Computed values

compound	symmetry	functional	remark	result	observed
Na3Tm2SbTe6	C2/m, monoclinic	r²SCAN+rVV10	4f levels left out	energy above hull 3 meV/atom; density 5.85 g/cm³; formation energy with spin-orbit coupling -1.189 eV/atom	-
YAg3Cl6	R-3, rhombohedral	r²SCAN+rVV10	-	energy above hull 28 meV/atom; cohesive energy 3.63 eV/atom; density 4.22 g/cm³	-
anhydrous calcium tartrate	C222_1, orthorhombic	DFT-r2SCAN	-	energy above hull 137 meV/atom; cohesive energy 5.16 eV/atom; density 2.29 g/cm³	-
C12H11N3O2	P-1	r²SCAN+rVV10	-	energy above hull 289 meV/atom; cohesive energy 5.01 eV/atom; density 1.47 g/cm³	-
CmBN2	R-3c, rhombohedral	DFT-r2SCAN	-	energy above hull 0.0 meV/atom; cohesive energy 6.37 eV/atom; density 9.96 g/cm³; net moment 0.00 μB per formula unit; formation energy with spin-orbit coupling -1.468 eV/atom	-
Ba2Hg	I4/mmm, tetragonal	r²SCAN+rVV10	-	energy above hull 0.0 meV/atom; cohesive energy 2.17 eV/atom; density 5.95 g/cm³; formation energy with spin-orbit coupling -0.472 eV/atom	-
Rb2Tl2PbCl6	C2/m, monoclinic	r²SCAN+rVV10	-	energy above hull 58 meV/atom; cohesive energy 3.20 eV/atom; density 4.37 g/cm³; formation energy with spin-orbit coupling -1.567 eV/atom	-
barium disulfide	I4/mcm, tetragonal	r²SCAN+rVV10	-	energy above hull 25 meV/atom; cohesive energy 4.47 eV/atom; density 4.09 g/cm³	BaS2 (YbS2 type, C2/c): density = 3.84 g/cm³ (single crystal, X-ray density, X-ray diffraction)